DFT results

r2SCAN with HSE06 band edges run on Ag3BiCd2O6 [C2/m, No. 12], silver on the cadmium site (Ag_Cd) finished: ZPL energy for hole capture by the 0 charge state = 0.59 eV, Franck–Condon relaxation energy on hole trapping by the 0 charge state = 0.22 eV, average phonon energy for hole capture in charge state 0 = 31 meV, crossing-point barrier for nonradiative multiphonon hole capture by the center in charge state 0 = 0.15 eV, luminescence band maximum for radiative capture of a hole by the defect with charge 0 = 0.37 eV, PL band width W(300 K) for hole capture by the 0 state = 0.27 eV
r2SCAN with HSE06 band edges run on monoclinic HfMo2O8 [C2/c, No. 15], hydrogen interstitial (H_i) finished: ZPL energy for hole capture by the 0 charge state = 3.29 eV, Franck–Condon relaxation energy on hole trapping by the 0 charge state = 0.89 eV, luminescence band maximum for radiative capture of a hole by the defect with charge 0 = 2.40 eV, PL band width W(300 K) for hole capture by the 0 state = 0.64 eV
r2SCAN+rVV10 with HSE06 band edges run on C6H2PO2F5 [P21, No. 4], hydrogen vacancy defect (v_H), site 2a: 0.47 0.0 0.89 finished: ZPL energy for hole capture by the -1 charge state = 2.72 eV
HSE run on monoclinic wolframite NbO4Sc, chlorine-on-oxygen substitution (Cl_O), 4g site at (0.24, 0.11, 0.59) (remark: further charges may be stable) finished: ZPL energy for hole capture by the 0 charge state = 4.11 eV, Franck–Condon relaxation energy on hole trapping by the 0 charge state = 0.97 eV, average phonon energy for hole capture in charge state 0 = 79 meV, HR factor S, lower limit (h⁺ capture, charge state 0) = 12.3, crossing-point barrier for nonradiative multiphonon hole capture by the center in charge state 0 = 2.54 eV, luminescence band maximum for radiative capture of a hole by the defect with charge 0 = 3.14 eV
r2SCAN+rVV10 with HSE06 band edges run on Ca2S5Sb2 [P21/c, No. 14], sulfur vacancy defect (v_S), 4e Wyckoff site, (x, y, z) = (0.5, 0.01, 0.65) (remark: further charges may be stable) finished: zero-phonon transition energy for electron capture by the q = +2 defect = 1.08 eV, relaxation energy for electron capture in charge state +2 = 0.78 eV, mean phonon energy ħω for electron capture at q = +2 = 17 meV, lower-bound Huang-Rhys factor for capture of an electron by the defect with charge +2 = 45.9, classical barrier height Eb for radiationless electron capture at defect charge +2 = 0.03 eV
r2SCAN with HSE06 band edges run on CuLaSe2 [P21/c, No. 14], manganese-on-copper substitution (Mn_Cu) (remark: further charges may be stable) finished: ZPL energy for hole capture by the 0 charge state = 1.42 eV, Franck–Condon relaxation energy on hole trapping by the 0 charge state = 0.20 eV, average phonon energy for hole capture in charge state 0 = 19 meV, luminescence band maximum for radiative capture of a hole by the defect with charge 0 = 1.22 eV
r2SCAN with HSE06 band edges run on As2SrZn2 [P-3m1, No. 164], arsenic self-interstitial (As_i) (remark: further charges may be stable) finished: ZPL energy for hole capture by the 0 charge state = 0.61 eV, Franck–Condon relaxation energy on hole trapping by the 0 charge state = 0.48 eV, average phonon energy for hole capture in charge state 0 = 15 meV, HR factor S, lower limit (h⁺ capture, charge state 0) = 31.8, crossing-point barrier for nonradiative multiphonon hole capture by the center in charge state 0 = 0.01 eV
r2SCAN with HSE06 band edges run on Ca2O10Si2SnTi [P-1, No. 2], hydrogen interstitial (H_i) (remark: further charges may be stable) finished: ZPL energy for hole capture by the 0 charge state = 3.71 eV, Franck–Condon relaxation energy on hole trapping by the 0 charge state = 1.04 eV, average phonon energy for hole capture in charge state 0 = 83 meV, HR factor S, lower limit (h⁺ capture, charge state 0) = 12.6, crossing-point barrier for nonradiative multiphonon hole capture by the center in charge state 0 = 1.72 eV, luminescence band maximum for radiative capture of a hole by the defect with charge 0 = 2.67 eV
r2SCAN with HSE06 band edges run on ordered In0.5Al0.5N [Pna21, No. 33], indium vacancy defect (v_In) finished: zero-phonon transition energy for electron capture by the q = +3 defect = 1.67 eV, relaxation energy for electron capture in charge state +3 = 0.62 eV, mean phonon energy ħω for electron capture at q = +3 = 57 meV, classical barrier height Eb for radiationless electron capture at defect charge +3 = 0.44 eV, emission peak energy for radiative electron capture in charge state +3 = 1.05 eV, emission bandwidth at room temperature for electron capture by a center of charge +3 = 0.49 eV
r2SCAN+rVV10 with HSE06 band edges run on molybdenite (MoS2) [P63/mmc, No. 194], tin-on-molybdenum substitution (Sn_Mo) finished: ZPL energy for hole capture by the -2 charge state = 0.94 eV, Franck–Condon relaxation energy on hole trapping by the -2 charge state = 0.03 eV, luminescence band maximum for radiative capture of a hole by the defect with charge -2 = 0.91 eV, PL band width W(300 K) for hole capture by the -2 state = 0.10 eV
r2SCAN with HSE06 band edges run on K5Y2Si4O13F [P21/m], F vacancy (remark: further charges may be stable) finished: ZPL energy for hole capture by the 0 charge state = 4.15 eV, average phonon energy for hole capture in charge state 0 = 56 meV, luminescence band maximum for radiative capture of a hole by the defect with charge 0 = 3.12 eV
r2SCAN+rVV10 with HSE06 band edges run on ordered GeSe0.875S0.125 [P-1, No. 2], cobalt-on-germanium substitution (Co_Ge), crystallographic site 2i, (x, y, z) = (0.33, 0.73, 0.63) finished: zero-phonon transition energy for electron capture by the q = 0 defect = 0.74 eV, relaxation energy for electron capture in charge state 0 = 0.25 eV, mean phonon energy ħω for electron capture at q = 0 = 14 meV, lower-bound Huang-Rhys factor for capture of an electron by the defect with charge 0 = 18.1, classical barrier height Eb for radiationless electron capture at defect charge 0 = 0.25 eV, emission peak energy for radiative electron capture in charge state 0 = 0.50 eV